Simulation summary

Formula	Space group	Functional	Result
Mo$_4$IrRhNi$_2$	P4/mmm	r2SCAN	volume of the unit cell 110.5 Å³; number of formula units Z 1
CdZn$_2$Se$_2$Te	P3m1	Stillinger-Weber (force field)	volume of the unit cell (6 atoms) 156.9 Å³
CsAuCdTe$_2$	Cmme	MACE-MPA-0 (machine-learned potential)	volume of the unit cell (Z = 4) 778.6 Å³; volume per atom 38.93 Å³
β-tungsten	-	PBEsol	volume of the unit cell 127.8 Å³; number of atoms in the cell 8